DFT results

Crystal	Symmetry	Functional	Result
orthorhombic Ba7Ga2Bi	Cmc2_1	r²SCAN+rVV10	volume of the conventional unit cell 1852 Å³; number of formula units Z 4
LaBr3	P63/mmc	SevenNet-0 (machine-learned potential)	cell volume V (8 atoms) 235.1 Å³
orthorhombic TiMnIr	Imma	PET-OMat-S (machine-learned potential)	unit cell volume 173.7 Å³; number of formula units Z 4
tetragonal Pb4MgSe2Te3	I4mm	GFN1-xTB (tight binding)	unit-cell volume 541.8 Å³; number of atoms in the cell 20
orthorhombic Cd2ZnTe3	Cmc2_1	SevenNet-0 (machine-learned potential)	cell volume 815.9 Å³; number of formula units Z 4; volume per atom 34.00 Å³
orthorhombic Mg3Cd2Zn3S8	Cmm2	r2SCAN	unit cell volume 705.7 Å³; number of atoms in the cell 32; volume per atom 22.05 Å³
triclinic C14H19NO4	P-1	r²SCAN+rVV10	unit cell volume 633.8 Å³; number of formula units Z 2
tetragonal K3Mn2NiP3	P4/nmm	r2SCAN	volume of the unit cell 391.7 Å³; number of atoms in the cell 18
tetragonal Pb2MgSnTe4	P4mm	vdW-DF3-opt2	cell volume 256.5 Å³; number of atoms in the cell 8
tetragonal Sc2NiAl	P4/mmm	PBEsol	unit cell volume 68.33 Å³; number of atoms in the cell 4
orthorhombic YNiAl2	Cmcm	r2SCAN	volume of the conventional unit cell 283.5 Å³; number of formula units Z 4
O'3-NaNiO2	-	r2SCAN	unit cell volume 77.96 Å³; number of formula units Z 2; volume per atom 9.745 Å³
tetragonal CaHfCd2Sn4	P4/mmm	PET-OMAD-S (machine-learned potential)	unit-cell volume 184.5 Å³; number of formula units Z 1
tetragonal MgLaYO4	I4mm	r2SCAN	unit cell volume (Z = 2) 178.4 Å³
triclinic C8H8N18O8	P-1	r²SCAN+D3(BJ)	unit cell volume 422.4 Å³; number of atoms in the cell 42; volume per atom 10.06 Å³
trigonal CrMoN2	P-3m1	rSCAN	unit cell volume (4 atoms) 35.90 Å³
trigonal Cu8S5Se3	P3m1	PET-OMat-S (machine-learned potential)	cell volume 299.3 Å³; number of formula units Z 1; volume per atom 18.71 Å³
AuScO3	C2/c	PBEsol	cell volume 253.7 Å³; number of formula units Z 4; volume per atom 12.69 Å³
cubic Ti3NbC4	Pm-3m	PET-OMAD-S (machine-learned potential)	unit cell volume (8 atoms) 81.50 Å³; volume per atom 10.19 Å³
tetragonal Cu3NbTe4	I-42m	HSE06	cell volume (Z = 2) 438.2 Å³
tetragonal RbLiZnTe2	I-4m2	r2SCAN	unit-cell volume (10 atoms) 298.4 Å³; volume per atom 29.84 Å³
Na2AcYTeS3	Pm	r2SCAN	unit-cell volume 217.1 Å³; number of formula units Z 1
LaWN3	R3c	r2SCAN	volume of the conventional unit cell (hexagonal axes, Z = 6) 388.8 Å³
PbCdSTe	R3m	r2SCAN	conventional cell volume (hexagonal axes, Z = 6) 837.0 Å³